DFT results

* VPt₉Al₂ (P4/mmm, tetragonal): r2SCAN meta-GGA saturation magnetic polarisation Js 0.062 T, spin polarization at EF 15 %
* Th₇Co₃ (P6₃mc, hexagonal): r2SCAN meta-GGA Th 6d partial density of states at the Fermi level per eV per Th atom 0.86, Th 5f partial density of states at the Fermi level per eV per Th atom 0.32, Co 3d partial density of states at the Fermi level per eV per Co atom 0.57